Calculated properties

Ge1 Mn1 O4 V1 (I212121) by PBE+U → total magnetic moment per formula unit 0.00 μ_B
La1 O8 Tl1 W2 (I-4) by r2SCAN+rVV10 → total magnetic moment per formula unit 0.00 μ_B